Computed values

At the r2SCAN meta-GGA level, cubic ScCu₆O₈I (Fm3̄m) shows a Cu spin moment magnitude (with SOC) of 0.45 Bohr magnetons and a net spin magnetisation including spin-orbit coupling of 3.99 μB per formula unit.

According to r2SCAN meta-GGA, orthorhombic PtCoMo₂ (Pmm2) has a Co spin moment magnitude (with SOC) of 1.50 Bohr magnetons.

According to r2SCAN meta-GGA, tetragonal Ir₂CrTa (I4/mmm) has a Cr spin moment magnitude (with SOC) of 2.92 Bohr magnetons.

According to r2SCAN meta-GGA, orthorhombic Ni₂Ti₃Hf (Cmcm) has a Ti spin moment magnitude (with SOC) of 0.43 Bohr magnetons and a net spin magnetisation including spin-orbit coupling of 0.57 μB per formula unit.

At the r²SCAN+U level, Rb3UI2Br6 (C2/m) shows a U spin moment magnitude (with SOC) of 1.22 Bohr magnetons and a net spin magnetisation including spin-orbit coupling of 0.94 μB per formula unit.

According to r²SCAN+rVV10, monoclinic UCe₂Tl₂S₆ (C2/m) has a Ce spin moment magnitude (with SOC) of 0.97 Bohr magnetons and a U spin moment magnitude (with SOC) of 1.77 Bohr magnetons.

According to r²SCAN+rVV10, rhombohedral UBi₃Tl₃S₈ (R3̄m) has a U spin moment magnitude (with SOC) of 1.77 Bohr magnetons.

According to r2SCAN meta-GGA, K4PaPu3O12 (I4/mmm) has a Pu spin moment magnitude (with SOC) of 2.64 Bohr magnetons and a net spin magnetisation including spin-orbit coupling of 2.84 μB per formula unit.